First-principles data

compound, space group, case, functional, remark, result
cyclohexaselenium (elemental selenium), -, -, r²SCAN+D3(BJ), -, lowest zone-centre optic mode frequency (negative when imaginary) 73.04 cm-1
MAX-phase Ti2AlN, -, "(0001) in-plane biaxial strain of +1%, no out-of-plane cell relaxation", CHGNet 0.3.0 (machine-learned potential), -, strain energy 2.172 meV/atom; average in-plane stress (tensile positive) 2.579 GPa
Al2GeSb2, P4/nmm, -, r²SCAN+rVV10, -, mass density 4.90 g/cm3; decomposition energy (negative if stable) 261 meV/atom; cohesive energy per atom 3.36 eV per atom; electronic density of states at the Fermi level N(EF) 0.25 per eV per atom
LaFeO3(100) (Pnma)/LaCrO3(100) (Pnma), -, -, r²SCAN+rVV10, -, ideal work of separation 3.22 J/m²; shortest nearest-neighbor distance across the interface 1.96 Å; interface dipole 0.273 eV
Nb3VAs4Te4, C2, -, DFT (r2SCAN), -, E_form -0.48 eV per atom
KCuCl4, P2_1/c, -, r²SCAN+rVV10 shifted to the HSE06 gap, -, "refractive index in the long-wavelength limit 2.18; optical dielectric constant 4.74; n(589 nm) 3.23; birefringence in the long-wavelength limit 0.239; optical birefringence at 589 nm 0.879; E_onset (direct absorption, α = 1/μm) 2.01 eV"
ScSiSe3, R-3, I_Se defect, r²SCAN+rVV10 with HSE06 band edges, -, transition level ε(+/0) measured from the VBM 1.92 eV; transition level ε(+/0) measured down from the CBM 0.11 eV
Ag4HgGe2S7, Cc, -, HSE06 with spin–orbit coupling, -, intrinsic thermopower at 900 K with a scattering rate proportional to the density of states -875 μV K⁻¹
Mn4Pd5Pt4, I4/m, -, DFT (r2SCAN), -, closest Mn–Pd contact distance 2.70 Å; closest Mn–Pt contact distance 2.71 Å
Pt6CuAl, P4/mmm, -, DFT (r2SCAN), -, volume 14.6 A^3/atom
BaHfS3 (barium hafnium sulfide), R-3, (01-12)-oriented surface, DFT (r2SCAN), -, valence band maximum below the vacuum level 5.49 eV
ordered Cs1.5K0.5MoS4, P-3m1, -, r²SCAN+rVV10 shifted to the HSE06 gap, -, ordinary refractive index at 589 nm 2.46; refractive index along the c axis at 589 nm 2.50
SrAu2InAl, P4/nmm, "(100) surface, ending in SrAu2InAl over SrAu2InAl", DFT (r2SCAN), -, displacement of surface strontium atoms away from the middle of the slab -0.08 Å; displacement of surface gold atoms away from the middle of the slab -0.15 Å; displacement of surface indium atoms away from the middle of the slab 0.13 Å; displacement of surface aluminum atoms away from the middle of the slab 0.13 Å
Cs2Er2NpS6, C2/m, -, r²SCAN+rVV10, 4f levels left out, energy above the hull (EAH) 0.0 meV/atom; mass density 5.10 g/cm3; net non-4f magnetic moment 0.00 μB per formula unit; DFT+SOC formation energy -2.085 eV per atom
Zr2Ni2As3, C2/m, -, DFT (r2SCAN), -, "color coordinate L* 74; color coordinate a* 0.00; CIELAB b* (+ yellow, − blue) 2; CIE 1976 a,b chroma 2"
MgV5O12, C2, under uniaxial strain of -2% in the [100] direction, DFT (PBEsol), -, "near-Fermi-level density of states (DOS, window half-width ≈ 0.4 eV) 0.368 states/eV per atom; degree of spin polarisation around EF 51.87 %; largest on-site spin moment 1.382 μ_B; strain energy 1.455 meV/atom; uniaxial stress (tension positive) -1.781 GPa"
Ni2O(PO4), Pnma, -, r²SCAN+U, -, ρλ along the worst axis 182 ×10⁻¹⁶ Ω m²; current spin polarisation P 100 %
Sc4Ni2PdAu, R-3m, -, DFT (r2SCAN), -, "color coordinate L* 69; color coordinate a* 1; CIELAB b* (+ yellow, − blue) 8; CIE 1976 a,b chroma 8"
GeOF2, Pnna, p-type transport, HSE06 with spin–orbit coupling, "The holes are so heavy that they may hop rather than move in bands, which the calculation assumes", "S (300 K, doping 1e+18 cm⁻³) 834 μV K⁻¹; S (300 K, doping 1e+19 cm⁻³) 636 μV K⁻¹; S (300 K, doping 1e+20 cm⁻³) 437 μV K⁻¹; S (300 K, doping 1e+21 cm⁻³) 240 μV K⁻¹"
Mg3CdTe4, P-43m, -, r²SCAN+rVV10, -, E_form -0.90 eV per atom
Sr3Ca2(PO4)3F, P1, -, DFT (r2SCAN), -, m* of holes at 12° from the a-axis 10 mₑ; hole mass mh at 16° off the b-axis 33 mₑ; effective mass of holes at 10° to the ab-plane normal 40 mₑ
SrNiPdGa2, I-4m2, -, DFT (r2SCAN), -, real relative permittivity (n² − k²) at 633 nm -7.8; imaginary part of the dielectric function at 633 nm 13
trigonal yttrium oxide sulfide, -, V_O defect, r²SCAN with HSE06 band edges, -, full width at half maximum of the emission band at 300 K for electron capture at charge +2 0.52 eV
MgNb4Pt5, P4/mmm, -, DFT (r2SCAN), -, closest Mg–Pt contact distance 2.76 Å; closest Nb–Pt contact distance 2.81 Å; first-neighbor distance r(Nb–Nb) 2.83 Å; first-neighbor distance r(Pt–Pt) 2.83 Å